Simulation summary

r²SCAN predicts that Zn2ScO2(PO4) (#15) has a formation energy relative to the convex hull of 71 meV per atom, an E_coh of 5.22 eV/atom and a ρ of 4.36 g/cm^3.
PBEsol predicts that HfMnAuRh (#216) has a computed energy gap of 0.00 eV.
r2SCAN+rVV10 gives BaCu2P2Se6 (#2) an elastic tensor component C45 of -1.7 GPa, an elastic tensor component C46 of 0.0 GPa and an elastic tensor component C56 of 3.2 GPa.
r²SCAN gives lead zirconate (#14) a Pb phonon band center of 83 cm^-1, a Zr phonon band center of 214 cm^-1 and an O phonon band center of 378 cm^-1.